Calculated properties

According to r²SCAN, Sn2Sc2Y2N [#139] has a mean Bader charge (Y) of 1.64 e, a mean Bader charge (Sc) of 1.53 e, a mean Bader charge (Sn) of -2.18 e and a mean Bader charge (N) of -1.98 e.

According to r²SCAN, Ti4GeSb7 [Pm] has a mean Bader charge (Ti) of 1.27 e, a mean Bader charge (Ge) of -0.54 e and a mean Bader charge (Sb) of -0.65 e.

At the r²SCAN level, LaBaGe2 [#63] shows a mean Bader charge (Ba) of 1.06 e, a mean Bader charge (La) of 1.14 e and a mean Bader charge (Ge) of -1.10 e.

At the r²SCAN+rVV10 level, C22H18N4O4 [#2] shows a mean Bader charge (C) of 0.29 e, a mean Bader charge (H) of 0.23 e, a mean Bader charge (O) of -1.27 e and a mean Bader charge (N) of -1.35 e.

At the r²SCAN level, CaCu8P4 [I4/m] shows a mean Bader charge (Ca) of 1.52 e, a mean Bader charge (Cu) of 0.23 e and a mean Bader charge (P) of -0.85 e.

At the r²SCAN+rVV10 level, KPaTe2 [R-3m] shows a mean Bader charge (K) of 0.78 e, a mean Bader charge (Pa) of 1.72 e and a mean Bader charge (Te) of -1.25 e.

According to r²SCAN+rVV10, SnSrSeS [#25] has a mean Bader charge (Sr) of 1.51 e, a mean Bader charge (Sn) of 0.95 e, a mean Bader charge (Se) of -1.29 e and a mean Bader charge (S) of -1.18 e.

At the r²SCAN level, Y12Ge5S28 [P1] shows a mean Bader charge (Y) of 2.05 e, a mean Bader charge (Ge) of 1.43 e and a mean Bader charge (S) of -1.14 e.